{"formula": "CsLiSnSe₂", "sg": "C2/m", "case": "119Sn nuclear gamma resonance (NGR) spectrum", "xc": "r²SCAN+rVV10", "isomer shift against CaSnO3 or SnO2 (Sn) [mm/s]": 2.93, "quadrupole splitting (Sn) [mm/s]": 1.65, "field gradient Vzz (Sn) [×10²¹ V/m²]": -19.9, "field gradient's asymmetry (Sn)": 0.07}